Calculated properties

DFT (r2SCAN) gives La4Rh in I41/amd a spontaneous magnetization of 0.051 T and a P(EF) of 13 %. r²SCAN+U gives Ag2NiRhF8 in P2/m a spontaneous magnetization of 0.070 T and a P(EF) of 99 %. DFT (r2SCAN) gives Np3Si2 in P4/mbm a spontaneous magnetization of 1.33 T and a P(EF) of 56 %. DFT (r2SCAN) predicts that the V-Fe-Co compound V2Fe2Co in Cmcm, no. 63 has a spontaneous magnetization of 0.85 T and a P(EF) of 32 %.